DFT results

K2CrI4 (space group I4/mmm) by r2SCAN+U+rVV10 => ε_2^inter(0.5 eV) 3.4, ε_2^inter(0.75 eV) 1.9, ε_2^inter(1 eV) 0.52, ε_2^inter(1.25 eV) 0.21, ε_2^inter(1.5 eV) 0.09, ε_2^inter(2 eV) 0.34
Rh9Y2La (space group R-3m, #166) by DFT (r2SCAN) => ε_2^inter(0.5 eV) 87, ε_2^inter(0.75 eV) 68, ε_2^inter(1 eV) 60, ε_2^inter(1.25 eV) 50, ε_2^inter(1.5 eV) 43, ε_2^inter(2 eV) 28
Ga2Ni4Sc3 (space group C2/m, #12) by DFT (r2SCAN) => ε_2^inter(3 eV) 13, ε_2^inter(5 eV) 7.1
PdMoNb2 (space group P4/mmm, #123) by DFT (r2SCAN) => ε_2^inter(3 eV) 20, ε_2^inter(5 eV) 15